DFT results

At the SCAN level, corundum-type chromium sesquioxide (remark: in its own antiferromagnetic order) shows a total magnetic moment per atom of 0.00 Bohr magnetons per atom.
According to r2SCAN-L, rhombohedral CsErO2 [R-3m] has a total magnetic moment per atom of 0.75 Bohr magnetons per atom.
At the vdW-DF3-opt2 level, A15 V3Ge [Pm-3n] shows a total magnetic moment per atom of 0.00 Bohr magnetons per atom.
According to DFT (r2SCAN), cubic gallium monoarsenide has a total magnetic moment per atom of 0.00 Bohr magnetons per atom.
At the DFT (r2SCAN) level, orthorhombic La4CoInSn [Cmcm] shows a total magnetic moment per atom of 0.00 Bohr magnetons per atom.
According to r2SCAN+rVV10, K2TcBr2Cl4 [C2/m] has a total magnetic moment per atom of 0.00 Bohr magnetons per atom.
According to hybrid DFT (HSE06), Ag3MnCl6 [P21/c] (remark: the magnetic order is undecided) has a total magnetic moment per atom of 0.40 Bohr magnetons per atom.
According to DFT (r2SCAN), orthorhombic UFe5Sn [Pnma] has a total magnetic moment per atom of 1.36 Bohr magnetons per atom.
At the r2SCAN+rVV10 level, NiAs-type beryllium telluride [P6_3/mmc] shows a total magnetic moment per atom of 0.00 Bohr magnetons per atom.
According to DFT (r2SCAN), tetragonal Mg2Rh5GeB2 [P4/mbm] has a total magnetic moment per atom of 0.00 Bohr magnetons per atom.
At the DFT (r2SCAN) level, MoPt2-type VPt2 shows a total magnetic moment per atom of 0.00 Bohr magnetons per atom.
According to DFT (r2SCAN), Sc4TaN5 [Immm] has a total magnetic moment per atom of 0.00 Bohr magnetons per atom.
At the DFT (r2SCAN) level, orthorhombic BaMgTe2 [Pnma] shows a total magnetic moment per atom of 0.00 Bohr magnetons per atom.
According to DFT (r2SCAN), orthorhombic La3BiO4Se3 [Amm2] has a total magnetic moment per atom of 0.00 Bohr magnetons per atom.
At the DFT (r2SCAN) level, PtCo5Al6 [Cmmm] (at 8 GPa) shows a total magnetic moment per atom of 0.18 Bohr magnetons per atom.
According to r2SCAN+rVV10, Mo2TcSe4 [P-1] has a total magnetic moment per atom of 0.00 Bohr magnetons per atom.